When Tl<sub>3</sub>Ce<sub>3</sub>PaS<sub>8</sub> (space group R-3m, no. 166) is calculated with r²SCAN+rVV10, the m<sub>e</sub>* is 12.00 m₀.

We ran SOGGA on Sc<sub>4</sub>PAsBiSb (space group P2/m, no. 10) and found that its N(E) within ~0.2 eV of E<sub>F</sub> is 0.284 states/eV per atom.

We ran HSE06+D3(BJ) on OF<sub>2</sub> (space group Pnma, no. 62) (remark: doubtful: it includes the strain energy of another functional's geometry) and found that its E<sub>f</sub> is 0.06 eV/atom.

When HgBeO<sub>2</sub> (space group Pna2<sub>1</sub>, no. 33) is calculated with r²SCAN+rVV10, the magnetic moment per atom is 0.00 μ_B/atom.

When La8Rh3Ir2 (space group C2/m) is calculated with r2SCAN, the inverse volume compressibility is 34.4 GPa.

We ran r2SCAN on GdOF (space group R-3m, no. 166) and found that its Gd 5d orbital occupancy per atom is 1.1, its centre of gravity of the occupied Gd 5d states with respect to the top of the valence band is -2.49 eV, its Gd 4f orbital occupancy per atom is 7.1, its centre of gravity of the occupied Gd 4f states with respect to the top of the valence band is -1.96 eV, its O 2p orbital occupancy per atom is 4.9 and its centre of gravity of the occupied O 2p states with respect to the top of the valence band is -1.19 eV.

We ran r2SCAN on Ga<sub>2</sub>P<sub>3</sub>O<sub>9</sub>F<sub>3</sub> (space group P6<sub>3</sub>/m, no. 176) and found that its m<sub>e</sub>* is 0.56 m₀.

We ran r2SCAN on MnRhCuZn (space group I-4m2, no. 119) and found that its density of states at the Fermi energy is 0.18 per eV per atom.